Computed values

r²SCAN gives cubic CdS27Zn26 (F-43m) a unit cell volume of 4270 Å³ and a number of formula units Z of 4.

SCAN gives rhombohedral AlNaO6Pb2 (R3) a volume of the unit cell (hexagonal axes, 30 atoms) of 364.5 Å³.

r²SCAN predicts that MgPt (P4/mmm) has a volume of the conventional unit cell (2 atoms) of 31.00 Å³.

r²SCAN predicts that tetragonal CRhY (P42/mmc) has a volume of the conventional unit cell (Z = 2) of 98.82 Å³.

r²SCAN gives rhombohedral F6Li2NaTl (R3) a conventional cell volume (hexagonal axes) of 351.0 Å³ and a number of atoms in the cell of 30.

r2SCAN+U predicts that hexagonal GaInNi2O5 (P63/mmc) has a cell volume V (18 atoms) of 194.6 Å³.

r²SCAN predicts that tetragonal Co2NiRuSi8 (P4/mmm) has a volume of the unit cell (12 atoms) of 158.5 Å³.

r²SCAN predicts that orthorhombic MgY3Zn (Cmcm) has a conventional cell volume of 535.6 Å³ and a number of atoms in the cell of 20.

PBE gives orthorhombic As2Ga2In3N3 (Imm2) a volume of the unit cell (20 atoms) of 372.4 Å³ and a volume per atom of 18.62 Å³.

HSE06 predicts that monoclinic Ag4GeHg2S2SiTe6 (Cm) has a cell volume of 961.6 Å³ and a number of atoms in the cell of 32.

SevenNet-0 (machine-learned potential) gives hexagonal AlC2Nb4P (P-6m2) a unit-cell volume (8 atoms) of 114.8 Å³.

rev-vdW-DF2 predicts that monoclinic Br4OPaTl (C2/m) has a volume of the conventional unit cell of 430.5 Å³ and a number of formula units Z of 2.